## tetragonal Ag2CuAsS4 in I-4, #82, calculated at 300 K
r2SCAN results
median mean free path of heat-carrying phonons: 2.4 nm
median group velocity of heat-carrying phonons: 1.4 km s⁻¹
median relaxation time τ of the heat carriers: 2.3 ps

## orthorhombic magnesium selenate (MgSeO4) in Pnma, #62, calculated at 300 K
r2SCAN results
median mean free path of heat-carrying phonons: 14 nm
median group velocity of heat-carrying phonons: 3.0 km s⁻¹
median relaxation time τ of the heat carriers: 4.5 ps

## tetragonal CoGaCrO4 in P4122, #91, calculated at 600 K
r²SCAN+U results
median mean free path of heat-carrying phonons: 84 nm
median group velocity of heat-carrying phonons: 4.0 km s⁻¹
median relaxation time τ of the heat carriers: 16 ps

## orthorhombic Sc4BCl6 in Pbam, #55, calculated at 600 K
r2SCAN results
median mean free path of heat-carrying phonons: 11 nm
median group velocity of heat-carrying phonons: 2.5 km s⁻¹
median relaxation time τ of the heat carriers: 3.9 ps

## half-Heusler ErAuSn in F-43m, at 300 K
r2SCAN results
median mean free path of heat-carrying phonons: 49 nm
median group velocity of heat-carrying phonons: 1.9 km s⁻¹
median relaxation time τ of the heat carriers: 25 ps

## TiVN2 in P4/mmm, at 300 K
r2SCAN results
median mean free path of heat-carrying phonons: 190 nm
median group velocity of heat-carrying phonons: 5.2 km s⁻¹
median relaxation time τ of the heat carriers: 32 ps

## trigonal Ba3Rh2HfO9 in P-3m1, #164, calculated at 300 K
r2SCAN results
median mean free path of heat-carrying phonons: 37 nm
median group velocity of heat-carrying phonons: 3.1 km s⁻¹
median relaxation time τ of the heat carriers: 11 ps

## orthorhombic CuBSeS in I212121, #24, calculated at 300 K
r2SCAN results
median mean free path of heat-carrying phonons: 120 nm
median group velocity of heat-carrying phonons: 3.1 km s⁻¹
median relaxation time τ of the heat carriers: 33 ps

## CdAs2 in Pna21, at 300 K
r²SCAN+rVV10 results
median mean free path of heat-carrying phonons: 170 nm
median group velocity of heat-carrying phonons: 1.9 km s⁻¹
median relaxation time τ of the heat carriers: 77 ps

## tetragonal Zn2OSe in I-42d, #122, calculated at 300 K
r2SCAN results
median mean free path of heat-carrying phonons: 94 nm
median group velocity of heat-carrying phonons: 2.4 km s⁻¹
median relaxation time τ of the heat carriers: 37 ps

## hexagonal AgAuAl2O4 in P-6m2, #187, calculated at 300 K
r2SCAN results
median mean free path of heat-carrying phonons: 43 nm
median group velocity of heat-carrying phonons: 4.1 km s⁻¹
median relaxation time τ of the heat carriers: 14 ps

## α-La2W2O9, calculated at 600 K
r2SCAN results
median mean free path of heat-carrying phonons: 3.1 nm
median group velocity of heat-carrying phonons: 2.1 km s⁻¹
median relaxation time τ of the heat carriers: 1.5 ps

## Cu4In3AlSe8 in P1, at 300 K
r2SCAN results
median mean free path of heat-carrying phonons: 270 nm
median group velocity of heat-carrying phonons: 2.2 km s⁻¹
median relaxation time τ of the heat carriers: 100 ps

## tetragonal NiAlCrO4 in P41, #76, calculated at 600 K
r²SCAN+U results
median mean free path of heat-carrying phonons: 15 nm
median group velocity of heat-carrying phonons: 3.9 km s⁻¹
median relaxation time τ of the heat carriers: 3.1 ps

## NiVO4 in C2/m, at 300 K
r²SCAN+U results
median mean free path of heat-carrying phonons: 48 nm
median group velocity of heat-carrying phonons: 3.6 km s⁻¹
median relaxation time τ of the heat carriers: 12 ps

## Ti2V4O9 in P-3c1, at 300 K
r²SCAN+U results
median mean free path of heat-carrying phonons: 70 nm
median group velocity of heat-carrying phonons: 4.1 km s⁻¹
median relaxation time τ of the heat carriers: 16 ps